Simulation summary

crystal	symmetry	system	functional	remark	result
PdAuBi	I4mm, #107	-	r²SCAN	-	Pd 4d contribution to N(EF) in states per eV per Pd atom 0.22; Au 5d contribution to N(EF) in states per eV per Au atom 0.074; Bi 6s contribution to N(EF) in states per eV per Bi atom 0.028; Bi 6p contribution to N(EF) in states per eV per Bi atom 0.50
Mg₃TaS₄	Cmmm, #65	-	GGA-PBEsol	-	N(E) within ~0.2 eV of EF 0.367 states/eV per atom
CaIrIn₄	Cmcm, #63	-	r²SCAN	-	main component Vzz of the EFG tensor at Ca 2.62 ×10²¹ V/m²; electric field gradient asymmetry η at the calcium nucleus 0.01; magnitude of the Ca quadrupole coupling constant 2.59 MHz; highest zero-field quadrupole resonance frequency of the Ca nuclei 0.554 MHz
La₈CuSi₂	C2/m, #12	-	r²SCAN	-	ωp 2.12 eV; root mean square (RMS) electron velocity on the Fermi surface 2.30 ×10⁵ m/s; interconnect figure of merit ρλ 27.3 ×10⁻¹⁶ Ω m²; ωp,min 1.63 eV; ωp,max 2.53 eV; resistivity × MFP along the best axis 19.7 ×10⁻¹⁶ Ω m²
Zr3Pd4Sb4	I-42m	-	HSE06	-	computed energy gap 0.9 eV
ordered PbSe₀.₂S₀.₈	I4/mmm, #139	-	r2SCAN+rVV10	-	energy above the convex hull 6 meV/atom; E_coh per atom 3.72 eV/atom; density 7.71 g/cc; ΔHf (incl. SOC) -0.549 eV/atom
RhZnGe	P4/nmm, #129	-	r²SCAN	-	density of electronic states at εF 0.33 per eV per atom
Zr₃Zn₃N	Fd3̄m, #227	-	r²SCAN	-	r2SCAN resistivity of a square wire of width 8 nm at 300 K, including any spin-orbit correction 171.5 μΩ-cm; τ_Drude(300 K) 10.1 fs; phonon-limited resistivity at 77 K from the Ziman formula (r2SCAN, including any spin-orbit correction) 17.62 μΩ-cm; intraband plasma energy at the r2SCAN level 1.95 eV; temperature coefficient of the phonon-limited resistivity at 300 K (r2SCAN, with any spin-orbit correction) 0.379 % per K; ρ_max/ρ_min over directions (r2SCAN, SOC-corrected where applicable) 1.00
KCoRhCl6	C2	-	r2SCAN+U+rVV10	-	site-averaged Co spin moment (incl. induced contributions) 3 Bohr magnetons
Ba₄Y₂Cu₅FeO₁₄	Cmmm, #65	(130) face, terminated by a half-occupied layer of O, with O, O, O, BaCu and YFe beneath	r²SCAN	-	E_vac − EF 4.8 eV
AsNbO₄	Pc, #7	chlorine on the oxygen site (Cl_O) (site 3 of 4), 1 in 16	LDA	-	net spin magnetic moment per cell 0.999 Bohr magnetons; largest atomic spin magnetic moment 0.309 Bohr magnetons
Ca₂Pd₃Ge	R3̄m, #166	-	r²SCAN	-	reflectance at a wavelength of 450 nm 51 %; reflectance at a wavelength of 550 nm 62 %; reflectance at a wavelength of 633 nm 65 %; reflectance at a wavelength of 650 nm 64 %
NaCaScF₆	P4₂nm, #102	-	r²SCAN	-	main component Vzz of the EFG tensor at Na 0.56 ×10²¹ V/m²; electric field gradient asymmetry η at the sodium nucleus 0.75; magnitude of the Na quadrupole coupling constant 1.41 MHz; highest zero-field quadrupole resonance frequency of the Na nuclei 0.768 MHz; main component Vzz of the EFG tensor at Ca 2.11 ×10²¹ V/m²; electric field gradient asymmetry η at the calcium nucleus 0.14
In₅AlAs₆	P31m, #157	(101̄0) face, 6.4 Å film	PET-OMat-S (machine-learned potential)	-	surface energy per unit area 0.4 J/m2
Pt₉Cu₃B₅	P6̄2m, #189	conduction electrons	r2SCAN with spin–orbit coupling	The undoped crystal's own electrons and holes change the coefficient by 10 μV/K or more up to 10²¹ per cm³ at 300 K, up to 10²¹ at 600 K and up to 10²¹ at 900 K, and the second set's often at heavier doping and lower temperature too. Those values hang on the overlap, and on giving electrons and holes the same relaxation time. r2SCAN can close a real gap. HSE06 gives these bands no gap	thermopower at 900 K for a doping level of 1e+18 cm⁻³ -26 uV/K; thermopower at 900 K for a doping level of 1e+19 cm⁻³ -26 uV/K; thermopower at 900 K for a doping level of 1e+20 cm⁻³ -26 uV/K; thermopower at 900 K for a doping level of 1e+21 cm⁻³ -25 uV/K
BaBi₂O₅	Cmcm, #63	-	r2SCAN with spin–orbit coupling	The undoped crystal's own electrons and holes change the coefficient by 10 μV/K or more up to 10²⁰ per cm³ at 300 K, up to 10²¹ at 600 K and up to 10²¹ at 900 K, and the second set's often at heavier doping and lower temperature too. Those values, of which some even have their sign reversed, hang on the overlap, and on giving electrons and holes the same relaxation time. r2SCAN can close a real gap. HSE06 gives these bands no gap	Seebeck coefficient at zero doping and T = 300 K -10 uV/K; Seebeck coefficient at zero doping and T = 600 K -13 uV/K; Seebeck coefficient at zero doping and T = 900 K -7 uV/K
nickel monogermanide	P2₁3, #198	dilute solid solution of arsenic	r²SCAN	-	arsenic heat of solution 0.44 eV; enthalpy of solution of As at saturation 0.63 eV; ΔV_rel(As) 2.0 Å^3; ΔH_sol(saturation) − ΔH_sol(elemental reference) 0.19 eV
CdSnP₂(100) grown on BeTe(100), coincidence cell 2	-	-	r2SCAN+rVV10 with HSE06 band edges	not checked against measurements	ΔEv (CdSnP₂ relative to BeTe) -0.47 eV; ΔEc (CdSnP₂ relative to BeTe) -1.66 eV
Mg₃RhIr₂Ga₃	P6̄2m, #189	-	r²SCAN	-	density of states at the Fermi energy including spin-orbit interaction 0.38 per eV per atom
Sr₃Pd₂Ga₄	C2/m, #12	-	r²SCAN	-	shear modulus of elasticity 20.2 GPa; Young's modulus E 53.4 GPa; Poisson ratio (ν) 0.32; density 5.61 g/cc; inverse volume compressibility 43.6 GPa; universal anisotropic index 1.3
FePt2Ni	P4/mmm	-	GGA-PBEsol	-	N(E) within ~0.2 eV of EF 0.924 states/eV per atom; average Fermi velocity 3.092 10⁵ m/s; degree of spin polarisation around EF -55.09 %; largest atomic spin magnetic moment 3.110 Bohr magnetons
ordered TiI₀.₅Br₀.₅Cl	Pmn2₁, #31	-	r2SCAN+U+rVV10	-	formation energy per atom -1.5 eV/atom
Sc₂Ni₂In	P4/mbm, #127	-	r²SCAN	-	bare Drude plasma energy 3.54 eV; smallest principal Drude plasma energy ħω_p 2.75 eV; energy of the lowest plasmon mode 13.64 eV; −ε′/ε″ (633 nm) 0.18; solar absorptance of an opaque sample 38 %; visible transmittance T_vis at a film thickness of 10 nm 26 %
Pb3Zn3TeSe5	Cm	-	rVV10	-	bulk modulus 26 GPa